{"compound": "C7H9Cl3GaN", "space_group": "P-1", "method": "r2SCAN+rVV10", "energy above hull (E_hull) [meV atom⁻¹]": 104, "cohesive energy [eV/atom]": 4.51, "density [g/cm³]": 1.81}
{"compound": "CoInCr4Se8", "space_group": "F-43m", "method": "r2SCAN meta-GGA", "energy above hull (E_hull) [meV atom⁻¹]": 6, "cohesive energy [eV/atom]": 3.69, "density [g/cm³]": 5.57}
{"compound": "TmVO4", "space_group": "I41/a", "method": "r2SCAN meta-GGA", "remark": "4f levels left out", "energy above hull (E_hull) [meV atom⁻¹]": 22, "density [g/cm³]": 6.94}
{"compound": "Fr2Pu2O7", "space_group": "#12", "method": "r2SCAN meta-GGA", "energy above hull (E_hull) [meV atom⁻¹]": 0.0, "density [g/cm³]": 7.93, "spin-orbit-corrected formation energy per atom [eV/atom]": -2.636}
{"compound": "K2In2SnSe6", "space_group": "#12", "method": "r2SCAN+rVV10", "energy above hull (E_hull) [meV atom⁻¹]": 26, "cohesive energy [eV/atom]": 3.34, "density [g/cm³]": 4.74, "spin-orbit-corrected formation energy per atom [eV/atom]": -0.900}
{"compound": "KCuIF", "space_group": "P3m1", "method": "r2SCAN+rVV10", "energy above hull (E_hull) [meV atom⁻¹]": 73, "cohesive energy [eV/atom]": 3.38, "density [g/cm³]": 4.33, "spin-orbit-corrected formation energy per atom [eV/atom]": -1.526}
{"compound": "CN5S5O3F", "space_group": "#2", "method": "r2SCAN+rVV10", "energy above hull (E_hull) [meV atom⁻¹]": 366, "cohesive energy [eV/atom]": 3.97, "density [g/cm³]": 2.30}
{"compound": "SrFeAlO4", "space_group": "#82", "method": "r2SCAN+U", "energy above hull (E_hull) [meV atom⁻¹]": 108, "density [g/cm³]": 3.72}
{"compound": "Rb3PaGe2Se6", "space_group": "C2/m", "method": "r2SCAN+rVV10", "energy above hull (E_hull) [meV atom⁻¹]": 58, "cohesive energy [eV/atom]": 3.93, "density [g/cm³]": 5.20, "spin-orbit-corrected formation energy per atom [eV/atom]": -1.126}
{"compound": "Tl2CuPSe4", "space_group": "#82", "method": "r2SCAN+rVV10", "energy above hull (E_hull) [meV atom⁻¹]": 42, "cohesive energy [eV/atom]": 3.20, "density [g/cm³]": 6.53, "spin-orbit-corrected formation energy per atom [eV/atom]": -0.260}
{"compound": "GdFe(CN)6·4H2O", "space_group": "#63", "method": "r2SCAN+rVV10", "energy above hull (E_hull) [meV atom⁻¹]": 260, "cohesive energy [eV/atom]": 4.94, "density [g/cm³]": 2.35}
{"compound": "BiAuF8", "space_group": "#11", "method": "r2SCAN+rVV10", "energy above hull (E_hull) [meV atom⁻¹]": 0.0, "cohesive energy [eV/atom]": 3.02, "density [g/cm³]": 6.62, "spin-orbit-corrected formation energy per atom [eV/atom]": -1.645}
{"compound": "LiGaVO4", "space_group": "#12", "method": "r2SCAN+U", "energy above hull (E_hull) [meV atom⁻¹]": 74, "density [g/cm³]": 4.49}
{"compound": "Ga2Se5", "space_group": "#87", "method": "r2SCAN+rVV10", "energy above hull (E_hull) [meV atom⁻¹]": 39, "cohesive energy [eV/atom]": 3.25, "density [g/cm³]": 5.21}
{"compound": "Li5CrCl8", "space_group": "#65", "method": "r2SCAN+U", "energy above hull (E_hull) [meV atom⁻¹]": 0.0, "density [g/cm³]": 2.31}
{"compound": "Sn4GeS6", "space_group": "Cc", "method": "r2SCAN+rVV10", "energy above hull (E_hull) [meV atom⁻¹]": 110, "cohesive energy [eV/atom]": 3.69, "density [g/cm³]": 4.00, "spin-orbit-corrected formation energy per atom [eV/atom]": -0.373}